First-principles data

1. Ca6Au5Sn [Immm, orthorhombic]: r²SCAN Ca–Au nearest-neighbor distance 3.11 Å, Ca–Sn nearest-neighbor distance 3.20 Å
2. VRh3 [Pm-3m]: SG4 N(E) within ~0.4 eV of EF 0.729 states/eV per atom, maximum phonon frequency at Γ (simulation cell) 292.7 1/cm
3. CsCrV2O7 [P2/c, monoclinic]: r2SCAN+U rms vibrational amplitude of Cs in the a direction at 298 K 0.137 Å, square root of the b-axis mean-square displacement of Cs at 298 K 0.115 Å, 298 K rms displacement ⟨u_c²⟩^(1/2) of cesium atoms 0.105 Å, rms vibrational amplitude of Cr in the a direction at 298 K 0.080 Å, square root of the b-axis mean-square displacement of Cr at 298 K 0.059 Å, 298 K rms displacement ⟨u_c²⟩^(1/2) of chromium atoms 0.061 Å
4. Nb2Co5GaB2 [P4/mbm, tetragonal]: r²SCAN avg. Bader charge (Nb) 1.23 e, avg. Bader charge (Co) -0.29 e, avg. Bader charge (Ga) 0.15 e, avg. Bader charge (B) -0.58 e
5. BaHgS2 [Pmc21]: r²SCAN computed smallest direct band-gap energy Eg,dir 1.48 eV
6. Ir7Zn [Fm-3m]: r²SCAN λ 0.528, electron mean free path at 300 K 6.337 nm
7. Ca3ZnSn2 [P4/mmm, tetragonal]: optB86b-vdW (remark: doubtful: it includes the strain energy of another functional's geometry) E_f -0.57 eV atom⁻¹
8. Ti4MnGa3 [Pmm2, orthorhombic]: r²SCAN avg. Bader charge (Ti) 1.11 e, avg. Bader charge (Mn) -0.91 e, avg. Bader charge (Ga) -1.17 e
9. Sr2Ca3Au4 [P21/c]: r²SCAN avg. Bader charge (Sr) 1.35 e, avg. Bader charge (Ca) 1.35 e, avg. Bader charge (Au) -1.69 e
10. MgCoNi [Imma]: r²SCAN avg. Bader charge (Mg) 1.58 e, avg. Bader charge (Co) -0.62 e, avg. Bader charge (Ni) -0.96 e
11. Hf2ZrN [P6_3/mmc, hexagonal]: r²SCAN computed band gap 0.00 eV
12. FePt2Ni [P4/mmm, tetragonal], biaxially strained by +1.5% in the (001) plane, cell otherwise fixed: HSE N(E) within ~0.2 eV of EF 0.241 states/eV per atom, spin polarization near EF -36.97 %, largest on-site spin moment 3.761 Bohr magnetons
13. La2Ir3PtSb4 [P-4m2, tetragonal]: r²SCAN ε″ (interband, 0.5 eV) 58, ε″ (interband, 0.75 eV) 31, ε″ (interband, 1 eV) 19, ε″ (interband, 1.25 eV) 17, ε″ (interband, 1.5 eV) 16, ε″ (interband, 2 eV) 11
14. Mg2Ru5SiB2 [P4/mbm, tetragonal]: r²SCAN Ru–B nearest-neighbor distance 2.18 Å, Ru–Si nearest-neighbor distance 2.49 Å, Mg–B nearest-neighbor distance 2.59 Å
15. BaSr(CO3)2 [C2/c]: r²SCAN cell volume per atom 14.6 A^3/atom
16. PtCu3 [Pm-3m], -1.2% biaxial strain in the (001) plane: MS2 N(E) within ~0.2 eV of EF 0.491 states/eV per atom